| Compound | Space group | Case | Theory | Result |
|---|---|---|---|---|
| CdZn4S3Te2 | Imm2 | (010) surface, 6.1 Å film | HSE | surface ionization energy 5.27 eV |
| triclinic Cu2Mg7O9 (copper magnesium oxide) | No. 2 | - | r²SCAN | net moment 0.00 μB per atom |
| monoclinic Pd-Au compound Pd7Au5 | No. 12 | - | r²SCAN | mean Bader basin volume (Pd) 15.2 Å³; mean Bader basin volume (Au) 17.1 Å³ |
| ZrTi2Pd3GeSi2 | Cm | - | r²SCAN | onset of strong absorption (10 per μm) 1.639 eV; reflectance at 589 nm 57.82 %; refractive index at 589 nm 5.658; extinction coefficient at 589 nm 3.053; refractive index at 193 nm 1.676; extinction coefficient at 193 nm 2.670 |
| single-layer SnO on a ZrN (100) electrode | - | - | r2SCAN+rVV10 | unrelaxed work of separation 0.799 J/m²; spacing 3.036 Å; work function of the contact 2.281 eV; change of vacuum level on adding the sheet 0.981 eV |
| orthorhombic Hf-Ti-Pd compound HfTiPd | No. 62 | - | SevenNet-0 (machine-learned potential) | bulk modulus 137 GPa |
| hexagonal Sm-Cd-Tl compound SmCdTl | No. 194 | - | r²SCAN | states at the Fermi level 0.53 per eV per atom |
| Rb2Hg(HF2)F4 | C2/m | - | r²SCAN | sizes of spin moments (with spin-orbit coupling, Hg) 0.33 μB |